First-principles data

| Crystal | Space group | Theory | Result |
|---|---|---|---|
| Pt-Ni-Al compound PtNiAl2 | Pmn2_1 | PBE | conventional cell volume 112.8 Å³; number of formula units Z 2 |
| indium ruthenium oxide InRuO4 | P2_1/c | r2SCAN | unit cell volume 140.6 Å³; number of formula units Z 2 |
| cesium lithium aluminum bromide Cs2LiAlBr6 | Fm-3m | r2SCAN+rVV10 | unit cell volume 1183 Å³; number of atoms in the cell 40 |
| SiGe3O8 | P1 | MACE-MPA-0 (machine-learned potential) | unit cell volume 201.1 Å³; number of formula units Z 1 |
| DyTlSeTe | R3m | PBE | unit cell volume (hexagonal axes) 388.2 Å³; number of atoms in the cell 12; volume per atom 32.35 Å³ |
| magnesium copper hafnium oxide MgCuHfO4 | Imma | PBEsol | unit cell volume 322.5 Å³; number of atoms in the cell 28 |
| molybdenum carbide Mo3C2 | Pnma | r2SCAN | unit cell volume 224.4 Å³; number of atoms in the cell 20; volume per atom 11.22 Å³ |
| YNi2B2C | I4/mmm | MACE-MPA-0 (machine-learned potential) | unit cell volume (Z = 2) 130.1 Å³ |
| ordered Zr0.5Ti0.5O2 | I-4m2 | PET-MAD-S 1.6 (machine-learned potential) | unit cell volume (12 atoms) 154.2 Å³ |
| uranium rhenium oxide U3ReO12 | Im-3m | r2SCAN | volume of the conventional unit cell 539.5 Å³; number of atoms in the cell 32; volume per atom 16.86 Å³ |
| Au2CuPbTe4 | Fmm2 | HSE06 | unit-cell volume 993.7 Å³; number of formula units Z 4; volume per atom 31.05 Å³ |
| LaSeBr | P2_1/c | r2SCAN+rVV10 | volume of the unit cell (Z = 4) 384.4 Å³ |
| rubidium titanium telluride RbTiTe2 | R3m | r2SCAN | conventional cell volume (hexagonal axes, Z = 3) 391.7 Å³; volume per atom 32.64 Å³ |
| Sn3Si3Bi | P3 | r2SCAN | unit cell volume 2272 Å³; number of formula units Z 11 |
| C7H5O2Cl | P2_1 | r2SCAN+rVV10 | volume of the conventional unit cell 308.1 Å³; number of atoms in the cell 30 |
| ytterbium silver antimonide YbAgSb | F-43m | rMS-RPBEl | volume of the unit cell 303.9 Å³; number of atoms in the cell 12 |
| barium rhodium cobalt antimonide BaRhCoSb2 | I-4m2 | WC | conventional cell volume (10 atoms) 229.9 Å³; volume per atom 22.99 Å³ |
| Co-Ni-Pd compound Co2NiPd3 | P3m1 | EAM (force field) | unit-cell volume (Z = 1) 79.04 Å³ |
| thallium gallium neptunium oxide Tl2GaNp3O12 | C2/m | r2SCAN | conventional cell volume (Z = 2) 619.2 Å³ |
| Na2TiWO4 | Pmma | r2SCAN | volume of the unit cell (Z = 2) 163.5 Å³ |
| Zr3Ti2Si3 | P63/mcm | PBEsol | volume of the unit cell 273.0 Å³; number of formula units Z 2 |
| β-brass (CuZn) | Pm-3m | PET-OMat-S (machine-learned potential) | unit-cell volume 25.92 Å³; number of formula units Z 1 |
| Mg-Pt-Pd compound Mg2PtPd | P4/mmm | PBEsol | unit-cell volume 61.59 Å³; number of atoms in the cell 4 |
| Fe-Pt-Pd compound FePt4Pd4 | I4/mmm | PBEsol | volume of the unit cell (Z = 2) 261.1 Å³; volume per atom 14.50 Å³ |
| Hf5AuBi2 | Cmcm | r2SCAN+rVV10 | volume of the conventional unit cell 700.5 Å³; number of formula units Z 4 |
| BaSr2Zr2SnO9 | Cmmm | MACE-MPA-0 (machine-learned potential) | conventional cell volume 441.0 Å³; number of atoms in the cell 30 |
| lanthanum scandium lutetium oxide La2ScLuO6 | P3m1 | PBE | unit cell volume (Z = 1) 145.3 Å³; volume per atom 14.53 Å³ |
| indium gallium aluminum nitride In2GaAl2N5 | I-4m2 | PET-OMAD-S+D3(BJ) (machine-learned potential) | unit-cell volume 245.8 Å³; number of formula units Z 2; volume per atom 12.29 Å³ |
| V-Mo compound V5Mo | P-3m1 | optB88-vdW | cell volume (6 atoms) 82.62 Å³ |
| titanium tantalum carbide TiTa3C4 | P3m1 | LDA | conventional cell volume (8 atoms) 106.5 Å³; volume per atom 13.32 Å³ |
| chromium boride CrB2 | R-3m | r2SCAN | unit cell volume (hexagonal axes, 9 atoms) 75.42 Å³ |
| Cu2ZnSiTeS3 | Cm | r2SCAN | conventional cell volume 317.3 Å³; number of atoms in the cell 16; volume per atom 19.83 Å³ |